Simulation summary

PBEsol gives vacancy-ordered double perovskite cesium hafnium bromide in Fm-3m (cell parameters taken from Cs2HfCl6) a lowest optical phonon at the zone centre (negative if imaginary) of 42.53 cm⁻¹. r2SCAN gives tetragonal InPdMg2 in P4/mmm an electron phonon coupling lambda of 0.26, a three lowest branches share of lambda of 48 %, a superconducting temperature of 0.00 K, a superconducting temperature anisotropic of 0.00 K, a Sommerfeld coefficient with phonon enhancement of 2.9 mJ/(K² mol of formula units) and a states of both spins at Fermi level of 0.25 per eV per atom. r2SCAN gives monoclinic TcYSr2O6 in P2_1/c a field gradient Vzz (Sr) of -3.89 ×10²¹ V/m², a field gradient's asymmetry (Sr) of 0.66, a quadrupole coupling size (Sr) of 28.7 MHz, a highest NQR line (Sr) of 4.61 MHz, a field gradient Vzz (Y) of -3.36 ×10²¹ V/m² and a field gradient's asymmetry (Y) of 0.64. r2SCAN gives Ca4Hg3Sb in I4/mmm an absorption of a small sphere in water (400 to 700 nm) of 27 μm²/μm³ and an absorption of a small sphere in water (700 to 1350 nm) of 5.9 μm²/μm³.